DFT results

| Formula | Symmetry | System | Theory | Remark | Result |
|---|---|---|---|---|---|
| O-terminated diamond (110) contacted by Zr₃Si₂ | - | - | r²SCAN | - | interface energy -4.31 J/m² |
| MnFe3Co4 | P4/mmm | - | r²SCAN | - | absorption of a small sphere in water (400 to 700 nm) 12 μm²/μm³; absorption of a small sphere in water (700 to 1350 nm) 5.2 μm²/μm³ |
| lanthanum silver bismuth sulfide LaAg₂BiS₄ | P2/m, no. 10 | electrons in the conduction band | r²SCAN + spin-orbit coupling | The undoped crystal's own electrons and holes change the coefficient by 10 μV/K or more up to 10¹⁹ per cm³ at 900 K, and the second set's often at heavier doping and lower temperature too. Those values hang on the gap, and on giving electrons and holes the same relaxation time. r2SCAN usually makes a gap too narrow. HSE06 gives these bands a gap of 1.05 eV | highest power factor over relaxation time (300 K) 8.6 ×10¹⁰ W/(m K² s); highest power factor over relaxation time (600 K) 22 ×10¹⁰ W/(m K² s); highest power factor over relaxation time (900 K) 35 ×10¹⁰ W/(m K² s) |
| intermetallic BaAu₄In₂ | I4/mcm, no. 140 | - | r²SCAN | - | interband ε2 (3 eV) 7.7; interband ε2 (5 eV) 4.4 |
| intermetallic Nb₁₀CoRh | C2/m, no. 12 | +3% equibiaxial strain in (100), other strain components zero | r²SCAN | - | lowest optical phonon at the zone centre (negative if imaginary) -62.29 cm⁻¹ |
| intermetallic LaYAl₂ | Imm2, no. 44 | - | r²SCAN | - | states at the Fermi level per eV per atom of its element (La 5d) 0.54; states at the Fermi level per eV per atom of its element (La 4f) 0.067; states at the Fermi level per eV per atom of its element (Y 4d) 0.52; states at the Fermi level per eV per atom of its element (Al 3p) 0.27 |
| zinc manganese indium sulfide ZnMnIn₄S₈ | Cm, no. 8 | T = 600 K | r²SCAN+rVV10 | - | median free path (heat carriers) 21 nm; median speed (heat carriers) 2.1 km/s; median lifetime (heat carriers) 9.4 ps |
| intermetallic MoPt₂Au | P4/mmm, no. 123 | - | r²SCAN | - | states at the Fermi level per eV per atom of its element (Mo 4d) 1.04; states at the Fermi level per eV per atom of its element (Pt 5d) 0.50; states at the Fermi level per eV per atom of its element (Au 5d) 0.20 |
| Sr3Ta2O7 | I4/mmm | - | PBEsol | - | formation energy -2.93 eV per atom |
| intermetallic YZrCo₂Zn | Imm2, no. 44 | - | r²SCAN | - | largest spin moment within a sphere 1.00 μB |
| CaMg6Ga2 | P4/mmm | (112) surface | r²SCAN | - | adsorption energy of whole H2 in r2SCAN -0.09 eV |
| TaNi4Zn5 | P4/mmm | - | r²SCAN | - | mean Bader charge (Ta) 0.56 e; mean Bader charge (Ni) -0.24 e; mean Bader charge (Zn) 0.08 e |
| CoRe2O8 | P-3m1 | sheet, 2 layers | rev-vdW-DF2 | - | cleavage energy 0.38 J/m² |
| intermetallic NbCoNiAl | F4̄3m, no. 216 | under biaxial strain of -1.5% in the (001) plane | revTPSS | - | net magnetic moment 0.31 μB per atom |
| AuAsO₄ | C2/c, no. 15 | hole-type charge carriers | r²SCAN + spin-orbit coupling | - | Seebeck coefficient at 900 K (doping 1e+18 per cm³) 827 μV/K; Seebeck coefficient at 900 K (doping 1e+19 per cm³) 628 μV/K; Seebeck coefficient at 900 K (doping 1e+20 per cm³) 430 μV/K; Seebeck coefficient at 900 K (doping 1e+21 per cm³) 231 μV/K |
| MgAl2Si2 | P-3m1 | - | r²SCAN | - | resistivity times mean free path along worst axis 72.1 ×10⁻¹⁶ Ω m² |